At the r²SCAN+U shifted to the HSE06 gap level, Tl2UCl6 (C2/m, no. 12) shows an onset of direct absorption at 1 per μm of 4.67 eV, a calculated onset above band gap of 1.48 eV, an onset of direct absorption at 10 per μm of 5.16 eV, a direct absorption at 589 nm of 0.00 per μm and an efficiency of an ideal solar cell 0.5 μm thick by direct absorption of 0.4 %.
At the r²SCAN shifted to the HSE06 gap with spin–orbit coupling level, lead selenite (PbSeO3) (P2_1/c, no. 14) shows an onset of direct absorption at 1 per μm of 4.34 eV, a calculated onset above band gap of 0.15 eV, an onset of direct absorption at 10 per μm of 4.54 eV, a direct absorption at 589 nm of 0.00 per μm and an efficiency of an ideal solar cell 0.5 μm thick by direct absorption of 0.0 %.
According to r²SCAN+U shifted to the HSE06 gap, Na5LiNi2(CO3)2(PO4)2 (Pm, no. 6) has an onset of direct absorption at 1 per μm of 5.44 eV, a calculated onset above band gap of 0.06 eV, an onset of direct absorption at 10 per μm of 5.85 eV, a direct absorption at 589 nm of 0.00 per μm and an efficiency of an ideal solar cell 0.5 μm thick by direct absorption of 0.0 %.
According to r²SCAN shifted to the HSE06 gap with spin–orbit coupling, LaIClF (R3m, no. 160) has an onset of direct absorption at 1 per μm of 3.83 eV, a calculated onset above band gap of 0.05 eV, an onset of direct absorption at 10 per μm of 4.43 eV, a direct absorption at 589 nm of 0.00 per μm and an efficiency of an ideal solar cell 0.5 μm thick by direct absorption of 0.2 %.
According to r²SCAN+rVV10 shifted to the HSE06 gap, C5H8O7P2S2 (C2/c, no. 15) has an onset of direct absorption at 1 per μm of 4.27 eV, a calculated onset above band gap of 0.06 eV, an onset of direct absorption at 10 per μm of 4.30 eV, a direct absorption at 589 nm of 0.00 per μm and an efficiency of an ideal solar cell 0.5 μm thick by direct absorption of 0.0 %.
At the r²SCAN shifted to the HSE06 gap level, strontium metaniobate (SrNb2O6) (C2/m, no. 12) shows an onset of direct absorption at 1 per μm of 5.60 eV, a calculated onset above band gap of 0.40 eV, an onset of direct absorption at 10 per μm of 5.95 eV, a direct absorption at 589 nm of 0.00 per μm and an efficiency of an ideal solar cell 0.5 μm thick by direct absorption of 0.0 %.
According to r²SCAN shifted to the HSE06 gap, Ac2AgSbO6 (C2/m, no. 12) has an onset of direct absorption at 1 per μm of 3.95 eV, a calculated onset above band gap of 1.21 eV, an onset of direct absorption at 10 per μm of 4.98 eV, a direct absorption at 589 nm of 0.00 per μm and an efficiency of an ideal solar cell 0.5 μm thick by direct absorption of 1.0 %.
At the r²SCAN+rVV10 shifted to the HSE06 gap level, C13H11NO5 (P-1) shows an onset of direct absorption at 1 per μm of 3.14 eV, a calculated onset above band gap of 0.11 eV, an onset of direct absorption at 10 per μm of 3.66 eV, a direct absorption at 589 nm of 0.00 per μm and an efficiency of an ideal solar cell 0.5 μm thick by direct absorption of 3.2 %.